{"formula": "intermetallic MnFe2", "sg": "Immm", "xc": "r2SCAN", "mean Bader basin volume (Mn) [Å³]": 11.9, "mean Bader basin volume (Fe) [Å³]": 12.8}